We ran r²SCAN on the Ta-Ir compound TaIr7 (space group P4/mmm) and found that its volume of the conventional unit cell (Z = 2) is 232.5 Å³.
We ran SevenNet-0 (machine-learned potential) on the Sr-Ir-Pd compound SrIrPd (space group Imma) and found that its volume of the unit cell (12 atoms) is 242.0 Å³ and its volume per atom is 20.17 Å³.
We ran r²SCAN+D3(BJ) on the indium zinc gallium selenide InZn3GaSe6 (space group R3m) and found that its unit cell volume (hexagonal axes) is 778.2 Å³ and its number of atoms in the cell is 33.
We ran r²SCAN+rVV10 on the zirconium niobium selenide ZrNbSe4 (space group P2/m) and found that its unit-cell volume (Z = 1) is 142.2 Å³.
When the Lu-Mg compound LuMg3 (space group Pm-3m) is calculated with r²SCAN, the unit cell volume (4 atoms) is 96.92 Å³ and the volume per atom is 24.23 Å³.
When xenon difluoride (space group I4/mmm) is calculated with PET-OMAD-S+D3(BJ) (machine-learned potential), the unit cell volume is 124.1 Å³, the number of formula units Z is 2 and the volume per atom is 20.69 Å³.
When the lead niobium oxide PbNbO3 (space group Pm-3m) is calculated with AM05, the unit-cell volume is 66.92 Å³, the number of atoms in the cell is 5 and the volume per atom is 13.38 Å³.
When the magnesium platinum silver antimonide MgPt4AgSb (space group P4/mmm) is calculated with PBEsol, the unit-cell volume (7 atoms) is 118.7 Å³ and the volume per atom is 16.96 Å³.